## monoclinic HfSnGe2O7 (C2)
r2SCAN results
mean Bader charge (Hf): 2.76 e
mean Bader charge (Sn): 1.53 e
mean Bader charge (Ge): 2.51 e
mean Bader charge (O): -1.33 e

## C1b MnAuSn, (110) surface
r2SCAN results
work function: 4.52 eV

## TiCo2Zn (Fm-3m)
r²SCAN with spin–orbit coupling results
orbital moments (spins along c, Co): 0.040 μB

## monoclinic La8Zn2Ga (C2/m)
r2SCAN results
states at the Fermi level: 0.93 per eV per atom

## Hf4FeCu3 (Pmmm)
r2SCAN results
formation energy: -0.12 eV per atom

## tetragonal Li3SbS4 (I-42m)
B1WC results
calculated band gap: 3.35 eV

## orthorhombic YGeBi (Cmcm)
r²SCAN+rVV10 results
mean Bader basin volume (Y): 17.1 Å³
mean Bader basin volume (Ge): 28.0 Å³
mean Bader basin volume (Bi): 30.8 Å³

## tetragonal ZnInGaTe4 (I-4)
r²SCAN+rVV10 and r²SCAN results
largest longitudinal e: 0.12 C/m²
largest longitudinal d: 2.3 pC/N
largest shear d: 4.6 pC/N
size of hydrostatic d: 0.0 pC/N
largest longitudinal g: 22.0 mV m/N
largest thickness coupling k2: 0.2 %